Computed values

substitutional As at the SiO₂/Si(111) interface, Si site, abrupt interface model, 1.95·10¹⁴ at./cm² | DFT-r2SCAN (remark: includes band bending; an idealized interface; this method failed its lab check) | dopant-induced potential step at the SiO₂/Si interface (positive when SiO₂ bands rise relative to Si) -0.78 eV